[HSE06 with spin–orbit coupling] Ag2CaS2 (space group P-3m1), p-type carriers: 900 K Seebeck coefficient when doped to 1e+18 carriers per cubic centimeter = 754 uV/K, 900 K Seebeck coefficient when doped to 1e+19 carriers per cubic centimeter = 556 uV/K, 900 K Seebeck coefficient when doped to 1e+20 carriers per cubic centimeter = 359 uV/K, 900 K Seebeck coefficient when doped to 1e+21 carriers per cubic centimeter = 174 uV/K
[r²SCAN with spin–orbit coupling] CaAuSb (space group P63mc), holes (remark: The undoped crystal's own electrons and holes change the coefficient by 10 μV/K or more up to 10²⁰ per cm³ at 300 K, up to 10²⁰ at 600 K and up to 10²⁰ at 900 K, and the second set's often at heavier doping and lower temperature too. Those values, of which some even have their sign reversed, hang on the overlap, and on giving electrons and holes the same relaxation time. r2SCAN can close a real gap): 900 K Seebeck coefficient when doped to 1e+18 carriers per cubic centimeter = -22 uV/K, 900 K Seebeck coefficient when doped to 1e+19 carriers per cubic centimeter = -18 uV/K, 900 K Seebeck coefficient when doped to 1e+20 carriers per cubic centimeter = 21 uV/K
[HSE06 with spin–orbit coupling] Ga2Mg2Se2S3 (space group P-3m1), n-type conduction: 900 K Seebeck coefficient when doped to 1e+18 carriers per cubic centimeter = -480 uV/K, 900 K Seebeck coefficient when doped to 1e+19 carriers per cubic centimeter = -292 uV/K, 900 K Seebeck coefficient when doped to 1e+20 carriers per cubic centimeter = -163 uV/K
[HSE06 with spin–orbit coupling] SnSrP (space group P4/nmm), p-type carriers: 900 K Seebeck coefficient when doped to 1e+21 carriers per cubic centimeter = -11 uV/K
[HSE06 with spin–orbit coupling] LaTe3 (space group Cmcm), electrons: 900 K Seebeck coefficient when doped to 1e+20 carriers per cubic centimeter = -1 uV/K, 900 K Seebeck coefficient when doped to 1e+21 carriers per cubic centimeter = -1 uV/K
[r²SCAN with spin–orbit coupling] C8H6CdCl2N4 (space group Cmcm), n-type conduction: 900 K Seebeck coefficient when doped to 1e+18 carriers per cubic centimeter = -756 uV/K, 900 K Seebeck coefficient when doped to 1e+19 carriers per cubic centimeter = -557 uV/K, 900 K Seebeck coefficient when doped to 1e+20 carriers per cubic centimeter = -358 uV/K, 900 K Seebeck coefficient when doped to 1e+21 carriers per cubic centimeter = -150 uV/K
[HSE06 hybrid DFT] ErHCl (space group R-3m), n-type conduction: 900 K Seebeck coefficient when doped to 1e+18 carriers per cubic centimeter = -33 uV/K, 900 K Seebeck coefficient when doped to 1e+19 carriers per cubic centimeter = -33 uV/K, 900 K Seebeck coefficient when doped to 1e+20 carriers per cubic centimeter = -36 uV/K, 900 K Seebeck coefficient when doped to 1e+21 carriers per cubic centimeter = -49 uV/K
[r²SCAN with spin–orbit coupling] cubic Cu3N, p-type carriers (remark: The undoped crystal's own electrons and holes change the coefficient by 10 μV/K or more up to 10¹⁸ per cm³ at 300 K, up to 10²⁰ at 600 K and up to 10²⁰ at 900 K, and the second set's often at heavier doping and lower temperature too. Those values, of which some even have their sign reversed, hang on the gap, and on giving electrons and holes the same relaxation time. r2SCAN usually makes a gap too narrow. HSE06 gives these bands a gap of 0.76 eV): 900 K Seebeck coefficient when doped to 1e+18 carriers per cubic centimeter = -147 uV/K, 900 K Seebeck coefficient when doped to 1e+19 carriers per cubic centimeter = -132 uV/K, 900 K Seebeck coefficient when doped to 1e+20 carriers per cubic centimeter = 66 uV/K, 900 K Seebeck coefficient when doped to 1e+21 carriers per cubic centimeter = 150 uV/K
[r²SCAN with spin–orbit coupling] SnS2 (space group R-3m), p-type carriers: 900 K Seebeck coefficient when doped to 1e+18 carriers per cubic centimeter = 827 uV/K, 900 K Seebeck coefficient when doped to 1e+19 carriers per cubic centimeter = 630 uV/K, 900 K Seebeck coefficient when doped to 1e+20 carriers per cubic centimeter = 432 uV/K, 900 K Seebeck coefficient when doped to 1e+21 carriers per cubic centimeter = 243 uV/K
[HSE06 with spin–orbit coupling] In4P6N12S (space group Cm), electrons: 900 K Seebeck coefficient when doped to 1e+18 carriers per cubic centimeter = -738 uV/K, 900 K Seebeck coefficient when doped to 1e+19 carriers per cubic centimeter = -542 uV/K, 900 K Seebeck coefficient when doped to 1e+20 carriers per cubic centimeter = -346 uV/K, 900 K Seebeck coefficient when doped to 1e+21 carriers per cubic centimeter = -157 uV/K
[r²SCAN with spin–orbit coupling] SnBi4Te7 (space group P-3m1), p-type carriers (remark: The undoped crystal's own electrons and holes change the coefficient by 10 μV/K or more up to 10¹⁹ per cm³ at 300 K, up to 10²⁰ at 600 K and up to 10²⁰ at 900 K, and the second set's often at heavier doping and lower temperature too. Those values, of which some even have their sign reversed, hang on the gap, and on giving electrons and holes the same relaxation time. r2SCAN usually makes a gap too narrow. HSE06 gives these bands a gap of 0.06 eV): 900 K Seebeck coefficient when doped to 1e+21 carriers per cubic centimeter = 72 uV/K
[HSE06 with spin–orbit coupling] Al3Na7O8 (space group P-1), p-type carriers (remark: The holes are so heavy that they may hop rather than move in bands, which the calculation assumes): 900 K Seebeck coefficient when doped to 1e+18 carriers per cubic centimeter = 828 uV/K, 900 K Seebeck coefficient when doped to 1e+19 carriers per cubic centimeter = 630 uV/K, 900 K Seebeck coefficient when doped to 1e+20 carriers per cubic centimeter = 432 uV/K, 900 K Seebeck coefficient when doped to 1e+21 carriers per cubic centimeter = 234 uV/K